Computed values

NpB12 (Fm-3m), 237Np Mössbauer spectrum by r²SCAN => isomer shift (IS) at the Np site relative to NpAl2 4 mm/s
LuNpPO (No. 26), 237Np Mössbauer spectroscopy by r²SCAN => isomer shift (IS) at the Np site relative to NpAl2 16 mm/s
In2NpBr4Cl2 (No. 12), 237Np Mössbauer spectroscopy by r²SCAN => isomer shift (IS) at the Np site relative to NpAl2 -3 mm/s
cesium yttrium neptunium sulfide (Cs4YNp3S8) (No. 166), 237Np Mössbauer spectroscopy by r2SCAN+rVV10 => isomer shift (IS) at the Np site relative to NpAl2 22 mm/s
NpCd11 (Pm-3m), 237Np Mössbauer spectrum by r²SCAN => isomer shift (IS) at the Np site relative to NpAl2 30 mm/s
thallium copper neptunium telluride (TlCuNpTe3) (No. 63), 237Np Mössbauer spectroscopy by r2SCAN+rVV10 => isomer shift (IS) at the Np site relative to NpAl2 7 mm/s